Simulation summary

[PBEsol] beta-cristobalite SiO2 in I-42d, +1% uniaxial strain along [001]: a-axis length = 4.986 angstrom, c lattice constant = 7.426 angstrom, D_calc = 2.162 g/cm³, avg. NN distance rNN = 1.621 angstrom, minimum distance from O to its nearest neighbors = 1.621 angstrom, distance from oxygen to the furthest atom in its first coordination sphere = 1.621 angstrom; vs experiment: unstrained SiO2 (tridymite, orthorhombic): density = 2.27 g/cm³; unstrained SiO2 (β-cristobalite, I-42d): a = 5.07, c = 7.17 Å
[PBEsol] NiAs-type SnCu in P63/mmc, no. 194, external pressure of 4 GPa: a-axis length = 4.067 angstrom, c lattice constant = 4.911 angstrom, D_calc = 8.604 g/cm³, avg. NN distance rNN = 2.553 angstrom, minimum distance from Sn to its nearest neighbors = 2.650 angstrom, distance from tin to the furthest atom in its first coordination sphere = 2.650 angstrom; vs experiment: SnCu (NiAs type (B8), P63/mmc) at ambient pressure: a = 4.2, c = 5.1 Å